First-principles data

According to r2SCAN+rVV10, VCsO3 (#57) has a self-trapping energy of the hole polaron of 0.62 eV and a self-trapped hole level depth of 1.49 eV.